{"compound": "TiO2", "space_group": "P42/mnm", "system": "C migration by the vacancy mechanism, rutile, on O's site, paired with a vacancy of O, charge 0", "method": "DFT (r2SCAN)", "remark": "The test that the top is a first-order saddle didn't settle", "migration barrier (in all three dimensions) [eV]": 1.47, "top of the highest hop in which the guest moves [eV]": 1.17}
{"compound": "rhombohedral BaTiO3", "system": "vacancy-mediated O self-diffusion, ion charge: -2, path: the easiest", "method": "HSE06 on a learned potential's paths", "migration barrier [eV]": 0.47}
{"compound": "β-Si3N4", "system": "Br diffusing interstitially, singly negative", "method": "hybrid DFT (HSE06)", "migration barrier (along [0 0 1]) [eV]": 0.02}
{"compound": "ordered ferroelectric Hf0.5Zr0.5O2", "system": "La diffusing interstitially, triply positive", "method": "DFT (r2SCAN)", "remark": "r2SCAN's barrier changed by -0.43 eV from the smaller supercell to the larger, so it may not be converged in the cell's size; In r2SCAN a form with the displaced host atom further from the guest, or the host further rearranged, lies up to 0.4 eV below the lowest compact form; The r2SCAN search in 96 sites also met a path whose top is at only about 2.9 eV; The lowest form's or the saddle's largest moves, in the smaller cell and then in HSE06, add up to over 0.8 Å, so HSE06's value is less sure", "migration barrier (along [0 0 1]) [eV]": 3.22, "upper bound on the migration barrier (within the (0 1 0) plane) [eV]": 3.41, "upper bound on the migration barrier (in all three dimensions) [eV]": 4.47}
{"compound": "Ca6In2O", "space_group": "Fm-3m", "system": "Ca migration by the interstitial mechanism, path: the easiest", "method": "r2SCAN on a learned potential's paths", "migration barrier [eV]": 0.08}
{"compound": "wurtzite BeO", "system": "H diffusing interstitially, singly negative", "method": "hybrid DFT (HSE06)", "migration barrier (within the (0 0 1) plane) [eV]": 1.32}
{"compound": "diamond-cubic C", "system": "K diffusing interstitially, singly positive", "method": "RPA+ on HSE06's orbitals", "remark": "r2SCAN's value in the smaller cell, where this and the later corrections are taken, differs from the larger cell's by 0.26 eV; The program warned of close_contact and gap_may_close", "migration barrier (in all three dimensions) [eV]": 2.45}
{"compound": "Ga1 N1", "system": "vacancy-mediated Ga self-diffusion, triply negative", "method": "CCSD(T) embedded in RPA+", "remark": "not checked against measurements", "migration barrier (one hop, over the second shortest distance, 3.18 Å) [eV]": 2.13}